| Formula | Symmetry | Functional | Result |
|---|---|---|---|
| ScTh₂ | I4/mmm, no. 139 | PBEsol | volumetric mass density 9.93 g/cc; DOS at the Fermi level 1.30 per eV per atom |
| Os2TaIn | Fm-3m | r²SCAN | volumetric mass density 17.37 g/cc; cohesive energy per atom 6.80 eV/atom |
| NiPdSi2 | Pmc21 | r²SCAN | volumetric mass density 6.90 g/cc; decomposition energy (negative if stable) 29 meV/atom; cohesive energy per atom 5.00 eV/atom; DOS at the Fermi level 0.25 per eV per atom |
| AuCoF₆ | P1̄, no. 2 | r2SCAN+U | volumetric mass density 5.59 g/cc; decomposition energy (negative if stable) 14 meV/atom |